Cu1 O2 V1 (space group #166) / r²SCAN+rVV10 (remark: the magnetic order is undecided) / magnetic moment 0.00 μB/formula unit
RuCo (space group Pm) / AM05 (remark: another spin order may be lower) / magnetic moment 0.84 μB/formula unit
orthorhombic lanthanum carbonate hydroxide (space group #19) / r²SCAN+rVV10 / magnetic moment 0.00 μB/formula unit
Ag5 Fe3 O10 Zn2 (space group #12) / r2SCAN (remark: the magnetic order is undecided) / magnetic moment 2.80 μB/formula unit
Ag8 Al8 O1 S15 (space group #5) / r2SCAN / magnetic moment 0.00 μB/formula unit
Ni1 Pd1 (space group #166) / LDA / magnetic moment 1.03 μB/formula unit
B2 Ca2 Mg1 O6 (space group #12) / r2SCAN / magnetic moment 0.00 μB/formula unit
As2 Cu2 Hf1 (space group #164) / r²SCAN+rVV10 / magnetic moment 0.00 μB/formula unit